Formula & Space group & Method & Absorption cross section per particle volume (C_abs/V) for a small sphere immersed in water, 400 to 700 nm [μm²/μm³] & Absorption cross section per particle volume (C_abs/V) for a small sphere immersed in water, 700 to 1350 nm [μm²/μm³] \\
\hline
Bi1 Ni5 Si1 & P4/mmm & DFT-r2SCAN & 21 & 4.3 \\